Calculated properties

With r2SCAN+U, we obtain for monoclinic Cu2HfO5 (copper hafnium oxide) (P21, No. 4) a net moment of 0.00 μB per formula unit. With r2SCAN+rVV10, we obtain for MnSc2Se4 (C2/m) a net magnetic moment per formula unit of 0.00 μB. Calculations on tetragonal RbSrSb (rubidium strontium antimonide) (P4/nmm, No. 129) with r2SCAN+rVV10 yield a magnetic moment of 0.00 μB per formula unit. Calculations on cubic intermetallic UPd4Au (F-43m, No. 216) with DFT (PBE) yield a magnetic moment per formula unit of 1.51 μB. Calculations on Li2ZnBr4 (Pnma) with r2SCAN+rVV10 yield a magnetic moment of 0.00 μB/formula unit. Calculations on hexagonal intermetallic Fe6GaBi (P-6m2, No. 187) with WC (remark: another spin order may be lower) yield a total magnetic moment of 14.1 μB per formula unit. With hybrid DFT (HSE06), we obtain for hexagonal K3DySc2O6 (potassium dysprosium scandium oxide) (P63/mcm, No. 193) (remark: 4f moments left out) a magnetic moment of 0.00 μB per formula unit. Calculations on trigonal Mg2SbSe3F (P-3m1, No. 164) with r2SCAN+rVV10 yield a net moment of 0.00 μB per formula unit.